Calculated properties

At the r2SCAN+rVV10 level, C7H2AgI3O2 [P21/c] shows a cell volume V (60 atoms) of 1037 Å³.
At the PET-OMAD-S (machine-learned potential) level, LiRbS [P42/mmc] shows a cell volume V (6 atoms) of 176.0 Å³.
According to TPSS, C2InScZn [P-4m2] has a cell volume V of 77.65 Å³, a number of atoms in the cell of 5 and a volume per atom of 15.53 Å³.
At the AM05 level, Cl6InTl2Y [R3] shows a cell volume V (hexagonal axes) of 1019 Å³ and a number of formula units Z of 3.
According to r2SCAN+D4, Cl4FSb [I-4] has a cell volume V (48 atoms) of 1303 Å³.
At the MACE-MPA-0 (machine-learned potential) level, S2Zr [Fm-3m] shows a cell volume V of 245.8 Å³ and a number of atoms in the cell of 12.
At the r2SCAN level, Ir6RuV [P4332] shows a cell volume V of 446.7 Å³ and a number of atoms in the cell of 32.
According to r2SCAN, Al3RuSi2 [I4cm] has a cell volume V (Z = 4) of 371.5 Å³.
At the PET-OMat-S (machine-learned potential) level, InMg2O6Sb [R3] shows a cell volume V (hexagonal axes) of 349.4 Å³, a number of formula units Z of 3 and a volume per atom of 11.65 Å³.
According to r2SCAN, Pd3Rb2Se4 [Fddd] has a cell volume V (72 atoms) of 1973 Å³.
According to HSE06, Li6O7Zr2 [C2/c] has a cell volume V (Z = 4) of 621.0 Å³.
According to r2SCAN, CoAs6Te2 [P-62m] has a cell volume V (9 atoms) of 193.8 Å³.
According to LDA, alunite (Al3H6KO14S2) has a cell volume V (hexagonal axes) of 686.4 Å³ and a number of atoms in the cell of 78.
At the r2SCAN level, InO4SiY [Pnma] shows a cell volume V (28 atoms) of 410.2 Å³.
At the GFN1-xTB (tight binding) level, GaIn3N4 [Pm] shows a cell volume V of 128.9 Å³ and a number of atoms in the cell of 8.
At the RPBE level, layered CoLiO2 [R-3m] shows a cell volume V (hexagonal axes) of 101.9 Å³, a number of atoms in the cell of 12 and a volume per atom of 8.490 Å³.
At the PBEsol level, LiNaRb2S2 [P-4m2] shows a cell volume V of 151.9 Å³ and a number of formula units Z of 1.
According to r2SCAN, Sr2Ca2SnSe5 [C2] has a cell volume V (20 atoms) of 572.0 Å³.
According to MACE-MPA-0 (machine-learned potential), NbPd3 [Pmmn] has a cell volume V of 125.9 Å³, a number of atoms in the cell of 8 and a volume per atom of 15.74 Å³.
At the r2SCAN+rVV10 level, C8H6BrNO3 [P-1] shows a cell volume V (76 atoms) of 801.8 Å³.
According to PBEsol, CuSbTe [C2/c] (remark: doubtful: two programs disagree under PBEsol) has a cell volume V (24 atoms) of 556.4 Å³.
According to PET-OMAD-S (machine-learned potential), SrPtAuAl5 [Imm2] has a cell volume V (Z = 2) of 303.8 Å³.
According to MACE-MPA-0 (machine-learned potential), Ba2IrO6 [Fm-3m] has a cell volume V (36 atoms) of 584.7 Å³.
At the r2SCAN level, B2Ca3N4 [Immm] shows a cell volume V (Z = 2) of 244.6 Å³.